Simulation summary

[r²SCAN] monoclinic RhAgTe4 (#14): unit cell volume = 307.1 Å³, number of atoms in the cell = 12
[PET-OMat-S (machine-learned potential)] ZrO2 (P42/nmc): unit cell volume = 69.35 Å³, number of atoms in the cell = 6
[vdW-DF3-opt2] orthorhombic Al2GaSb3 (#21): unit cell volume = 705.9 Å³, number of formula units Z = 4
[r2SCAN+rVV10] rhombohedral InPb2NaCl6 (#146): unit cell volume (hexagonal axes, Z = 3) = 870.9 Å³, volume per atom = 29.03 Å³
[r²SCAN] monoclinic Bi8Sn2CuIr4Co5Zr10 (#3): unit cell volume (30 atoms) = 624.0 Å³, volume per atom = 20.80 Å³
[PBEsol] orthorhombic Mn2CaO3 (#71): unit cell volume (Z = 2) = 138.7 Å³
[r²SCAN] tetragonal Ta4MgC5 (#139): unit cell volume (20 atoms) = 222.8 Å³
[r²SCAN] tetragonal MgKAs (#129): unit cell volume (Z = 2) = 160.6 Å³
[r²SCAN] orthorhombic AlZnMgSc (#47): unit cell volume (4 atoms) = 73.52 Å³
[r2SCAN+rVV10] face-centered cubic elemental ruthenium: unit cell volume = 53.95 Å³, number of atoms in the cell = 4
[SCAN] HoIr (Pm-3m): unit cell volume = 38.04 Å³, number of formula units Z = 1
[r2SCAN+rVV10] Mg2SbN3 (Cmcm): unit cell volume = 296.9 Å³, number of formula units Z = 4
[r²SCAN] Mg4In3Ga3 (I-43d): unit cell volume = 874.8 Å³, number of formula units Z = 4
[r2SCAN+D4] rhombohedral SbSI3Cl6 (#166): unit cell volume (hexagonal axes, 66 atoms) = 2132 Å³
[r2SCAN+U] natisite-type lithium titanosilicate: unit cell volume (Z = 2) = 181.8 Å³
[PET-OMat-S (machine-learned potential)] InB5Al2N8 (I-4m2): unit cell volume (Z = 2) = 265.2 Å³
[SevenNet-0+D3(BJ) (machine-learned potential)] tetragonal AuBS2 (#122): unit cell volume (16 atoms) = 246.9 Å³
[r2SCAN-L] PaCu2Ga2 (P4/nmm): unit cell volume (Z = 2) = 168.7 Å³
[PET-OMAD-S (machine-learned potential)] rhombohedral ordered Ga0.5Al0.5P (#160): unit cell volume (hexagonal axes) = 243.5 Å³, number of atoms in the cell = 12
[PBEsol] tetragonal ordered Zn0.5Cd0.5Te (#115): unit cell volume = 124.1 Å³, number of atoms in the cell = 4
[r2SCAN+U] monoclinic TaW5O20N (#8): unit cell volume = 731.2 Å³, number of atoms in the cell = 54, volume per atom = 13.54 Å³
[PBEsol] CdGePAs (Cc): unit cell volume = 375.6 Å³, number of formula units Z = 4
[PBEsol] tetragonal Pt3W2Nb (#123): unit cell volume (Z = 1) = 91.96 Å³, volume per atom = 15.33 Å³
[PBEsol] cubic SnPd7 (#225): unit cell volume = 483.1 Å³, number of atoms in the cell = 32